DFT (PBEsol) run on monoclinic C4 Mo1 Ta1 Ti2 (space group P2/m) finished: unit cell volume = 81.60 Å³, number of atoms in the cell = 8
r2SCAN meta-GGA run on tetragonal Al1 Cu3 Ni1 (space group I4mm) finished: unit cell volume = 117.2 Å³, number of atoms in the cell = 10, volume per atom = 11.72 Å³
DFT-LDA run on tetragonal Hf3 Po1 Te1 Ti1 (space group P4mm) finished: unit cell volume (Z = 1) = 136.7 Å³, volume per atom = 22.79 Å³
r²SCAN+rVV10 run on hexagonal C2 Sc1 Zn3 (space group P6/mmm) finished: unit cell volume (Z = 1) = 72.21 Å³
DFT (PBEsol) run on tetragonal Ca1 Fe1 Mn1 P2 (space group I-4m2) finished: unit cell volume = 141.5 Å³, number of formula units Z = 2, volume per atom = 14.15 Å³
MACE-MPA-0 (machine-learned potential) run on cubic Au1 Rb1 (space group Pm-3m) finished: unit cell volume = 72.97 Å³, number of atoms in the cell = 2, volume per atom = 36.49 Å³
HSE06+D3(BJ) run on CBr3F (space group Pnma) finished: unit cell volume = 521.3 Å³, number of formula units Z = 4, volume per atom = 26.06 Å³
r²SCAN+U run on rhombohedral B6 Fe1 O18 Sr6 Y1 (space group R-3) finished: unit cell volume (hexagonal axes, Z = 3) = 1184 Å³, volume per atom = 12.33 Å³